r²SCAN+rVV10 run on SnLaBa₂Se₅ [Cmc2₁] finished: shear modulus = 18.9 GPa, Young's modulus of elasticity = 48.1 GPa, Poisson coefficient = 0.28, D_calc = 5.46 g cm⁻³, K = 34.0 GPa, universal anisotropy = 0.68
DFT (r2SCAN) run on La11AgNb4O28 [P1] finished: atomic volume = 14.9 Å³ per atom
DFT (r2SCAN) run on Ir₂Ta₄N [Fd3̄m] finished: net magnetic moment μ = 0.00 μB per atom
HSE06 + spin-orbit coupling run on MoNb₂O₈ [P1], mobile electrons finished: thermopower at 300 K for a doping level of 1e+18 cm⁻³ = -521 uV/K, thermopower at 300 K for a doping level of 1e+19 cm⁻³ = -325 uV/K, thermopower at 300 K for a doping level of 1e+20 cm⁻³ = -148 uV/K, thermopower at 300 K for a doping level of 1e+21 cm⁻³ = -51 uV/K
DFT (LDA) run on MoTa₇ [R3̄m], +2.4% uniaxial strain along [1-100] finished: calculated E_gap = 0.00 eV
DFT (r2SCAN) run on Ni₃Mg₂P [P6₃/mmc] (remark: metallic, and in good metals electrons carry most of the heat) finished: K/G = 1.65, speed of sound (longitudinal) = 6.75 km s⁻¹, transverse acoustic velocity = 3.91 km s⁻¹, mean sound velocity v_m = 4.34 km s⁻¹, characteristic Debye temperature Θ = 555 K, theoretical minimum κ_L = 1.5 W m-1 K-1
r²SCAN+U run on NiSnS₂O₈ [C2/m] finished: zz component of the S electric-field-gradient tensor in its principal axis system = -1.00 ×10²¹ V/m², EFG asymmetry parameter η at the S site = 0.79, size of the S NMR quadrupolar coupling C_Q = 1.68 MHz, highest S NQR frequency = 0.923 MHz
DFT (r2SCAN) run on Pt15AlSn4 [P4/mmm] finished: calculated band gap including spin-orbit coupling = 0.00 eV